Computed values

MnHf2S4 (space group Fd-3m)
functional: r²SCAN, for the best-conducting or the mean polarisation
remark: above a zero of ε1 at 1.69 eV that is too damped to count
lowest plasmon energy ħω_p (highest-conductivity or averaged polarization): 19.87 eV

Al2Mo3Nb3 (space group R32)
functional: r²SCAN, for the best-conducting or the mean polarisation
remark: above a zero of ε1 at 1.58 eV that is too damped to count
lowest plasmon energy ħω_p (highest-conductivity or averaged polarization): 20.28 eV

TiOF (space group P4/mmm)
functional: r²SCAN+D4, for the best-conducting or the mean polarisation
lowest plasmon energy ħω_p (highest-conductivity or averaged polarization): 3.00 eV

Zr3CrSc3MgN8 (space group Pmmm)
functional: r²SCAN, for the best-conducting or the mean polarisation
lowest plasmon energy ħω_p (highest-conductivity or averaged polarization): 1.62 eV